Computed values

r²SCAN+rVV10 shifted to the HSE06 gap gives C24H22Mn3N28 (C2) a computed offset of the absorption onset above the band gap of 0.05 eV, a direct absorption onset at α = 10 μm⁻¹ of 2.30 eV, a coefficient of direct absorption for 589 nm light of 1.6 per μm and an ideal solar cell efficiency for a 0.5 μm thick absorber with direct absorption only of 15.5 %.

r2SCAN meta-GGA predicts that In3Ni2Mg4 (#12) has a bulk modulus B of 65 GPa.

r2SCAN meta-GGA predicts that hcp nickel has a vib. free energy (50 K) of 36 meV atom⁻¹, a vib. free energy (100 K) of 34 meV atom⁻¹, a vib. free energy (200 K) of 19 meV atom⁻¹, a vib. free energy (298 K) of -6 meV atom⁻¹, a vib. free energy (600 K) of -124 meV atom⁻¹ and a vib. free energy (1000 K) of -340 meV atom⁻¹.

r2SCAN meta-GGA predicts that V2C (divanadium carbide) (#60) (at 300 K) (remark: metallic, and in good metals electrons carry most of the heat; the lattice part leaves out scattering by electrons, so may be too high) has a carrier thermal conductivity at 300 K according to the Wiedemann–Franz law of 15 W/(m K), a lattice thermal conductivity along the a axis of 52 W/(m K), a lattice thermal conductivity along the b axis of 46 W/(m K) and a lattice part of the thermal conductivity along c of 58 W/(m K).

r2SCAN meta-GGA predicts that GaPSSe3 (#1) (remark: without LO-TO splitting) has a highest phonon wavenumber at q = 0 (without LO–TO splitting) of 508 cm^-1.

PBEsol with spin–orbit coupling predicts that CaF2-type Ga2Pt has a superconducting gap Δ of 0.29 meV, a spread in the pairing gap Δ of 18 %, a λL of 32 nm, a superconducting coherence length of 460 nm, a Sommerfeld constant γ including the electron-phonon factor (1 + λ) of 4.4 mJ/(K² mol of formula units) and a Fermi-level density of states g(EF) summed over spin of 0.38 per eV per atom.

r2SCAN meta-GGA gives RhZr (#63) a CIELAB lightness L* of 76, an a* of 0.00, a CIELAB b* of 7 and a C* of 7.

r2SCAN meta-GGA gives a neutral v_Al center in Al3Zr3C5 (#194) (Al-rich) a formation energy of 3.12 eV.

r²SCAN+rVV10 gives the LuMg(100) [Pm-3m]/AlN(10-10) [P6_3mc] interface, coincidence cell 2 (remark: this method failed a lab check: work of separation) a work of separation (WoS) of 2.52 J/m².

r2SCAN meta-GGA predicts that a neutral O_i center in CuF3 (copper(III) fluoride) (#182) (24-atom cell) has a greatest distance moved by any host atom of 1.051 Å.

r2SCAN meta-GGA predicts that CaSi23 (#223) has a Vzz at the Ca nucleus of 0.00 ×10²¹ V/m².

r²SCAN with spin–orbit coupling gives LiCO2Br (#59) a valence-band spin splitting of 0.00 meV, a valence-band spin-splitting strength αv of 0.00 eV Å, a spin splitting of the conduction band of 0.00 meV and a linear spin-splitting coefficient of the conduction band of 0.00 eV Å.